formula	space group	system	method	remark	result
L10 MnGa	-	dilute Ru solute	r2SCAN	it replaces Mn	ΔH_sol at saturation 0.44 eV; volume change of the host lattice -0.5 Å³ per solute atom; solute magnetic moment 0.7 μ_B
Zr₅SiSb₃	P6₃/mcm, no. 193	dilute Co solute	r2SCAN	it replaces Si	ΔH_sol at saturation -0.06 eV; volume change of the host lattice -2.5 Å³ per solute atom; solute magnetic moment 1.4 μ_B
tantalum monoarsenide	I4₁md, no. 109	dilute Sr solute	r2SCAN	it replaces Ta	ΔH_sol at saturation 4.03 eV; volume change of the host lattice 17.3 Å³ per solute atom
Ta₂Ni₂₁B₆	Fm-3m, no. 225	dilute S solute	r2SCAN	it replaces Ta	ΔH_sol at saturation 0.78 eV; volume change of the host lattice -2.2 Å³ per solute atom